Calculated properties

[MACE-MPA-0 (a learned potential that was trained on PBE), at its own relaxed structure and not DFT's] α-tungsten hexachloride: unit cell volume (hexagonal axes) = 655.8 Å³, number of atoms in the cell = 21, volume per atom = 31.23 Å³
[OFR2] alpha-sodium hexafluoroaluminate: unit cell volume = 230.2 Å³, number of atoms in the cell = 20
[HSE06] Pd6HfGe4 (palladium hafnium germanide) (space group P-6m2): unit cell volume (Z = 1) = 173.6 Å³, volume per atom = 15.78 Å³
[vdW-DF3-opt2] Th3N2S2F2 (space group I-4m2): unit cell volume (18 atoms) = 307.4 Å³
[PBEsol] Sn3SiO8 (space group P3): unit cell volume = 257.2 Å³, number of atoms in the cell = 12
[r²SCAN] Sr16Al24O48NSe3 (space group F-43m): unit cell volume = 6388 Å³, number of atoms in the cell = 368, volume per atom = 17.36 Å³
[PBEsol] Nb-Ta-Mo-W compound Nb2TaMo3W3 (space group Cm): unit cell volume = 289.5 Å³, number of formula units Z = 2
[r²SCAN] Mn-Au-Mg compound MnAu4Mg3 (space group I4/mmm): unit cell volume = 274.7 Å³, number of atoms in the cell = 16
[r²SCAN] Hf-Mn-In compound Hf4Mn2In5 (space group P2/m): unit cell volume (11 atoms) = 226.7 Å³, volume per atom = 20.61 Å³
[LDA] Ca3NP (space group Pm-3m): unit cell volume (Z = 1) = 99.63 Å³
[r²SCAN] SrVTcB6 (strontium vanadium technetium boride) (space group Imm2): unit cell volume = 182.7 Å³, number of formula units Z = 2
[r2SCAN+rVV10] InGaS3 (indium gallium sulfide) (space group P61): unit cell volume = 699.9 Å³, number of atoms in the cell = 30
[PBEsol] Zr3InN (space group Pmmm): unit cell volume = 90.95 Å³, number of atoms in the cell = 5, volume per atom = 18.19 Å³
[r2SCAN+rVV10] WMoSeS3 (space group P3m1): unit cell volume (12 atoms) = 224.4 Å³
[PBEsol] body-centered cubic potassium (remark: doubtful): unit cell volume (2 atoms) = 138.1 Å³
[r2SCAN+rVV10] α-NaAlO2 (space group R-3m): unit cell volume (hexagonal axes) = 111.7 Å³, number of atoms in the cell = 12
[r²SCAN] Zr-Rh compound Zr3Rh (space group I-42m): unit cell volume = 660.8 Å³, number of atoms in the cell = 32
[vdW-DF-cx] RuSi2 (space group Fm-3m): unit cell volume = 183.7 Å³, number of atoms in the cell = 12, volume per atom = 15.31 Å³
[r²SCAN] Pd-Au-In compound Pd2Au2In (space group C2/m): unit cell volume (Z = 4) = 337.2 Å³
[PET-OMAD-S (machine-learned potential)] Ga4PAs3 (space group R3m): unit cell volume (hexagonal axes, 24 atoms) = 528.7 Å³
[r²SCAN] Pb2CGe (space group P-4m2): unit cell volume = 101.2 Å³, number of atoms in the cell = 4, volume per atom = 25.30 Å³
[PET-OMAD-S (machine-learned potential)] Y3BiTe2 (yttrium bismuth telluride) (space group C2/m): unit cell volume = 343.7 Å³, number of formula units Z = 2
[r2SCAN+rVV10] LiMg5NiMnO8 (space group Immm): unit cell volume = 289.6 Å³, number of formula units Z = 2
[rMS-RPBEl] YC (space group Cmcm): unit cell volume (8 atoms) = 130.6 Å³
[PBEsol] Sn2Ge4SeTe5 (space group P3m1): unit cell volume (12 atoms) = 324.3 Å³, volume per atom = 27.02 Å³
[TM] Y2W (space group I4/mmm): unit cell volume = 154.1 Å³, number of atoms in the cell = 6
[r²SCAN] U3BN3 (space group P2/m): unit cell volume = 93.94 Å³, number of formula units Z = 1, volume per atom = 13.42 Å³
[r2SCAN+rVV10] ScHf2Ge4VSe12 (space group P3): unit cell volume = 486.4 Å³, number of formula units Z = 1
[r²SCAN] K2HgS2 (potassium mercury sulfide) (space group Pbcm): unit cell volume (20 atoms) = 618.6 Å³
[LDA] Pb2Ti2P3F3 (space group Pmmm): unit cell volume = 169.4 Å³, number of formula units Z = 1, volume per atom = 16.94 Å³
[r2SCAN+rVV10] Ba2ZnAs2 (space group Cmc21): unit cell volume = 631.0 Å³, number of formula units Z = 4, volume per atom = 31.55 Å³
[r²SCAN] Na2ZnNiO4 (sodium zinc nickel oxide) (space group C2/c): unit cell volume = 319.4 Å³, number of atoms in the cell = 32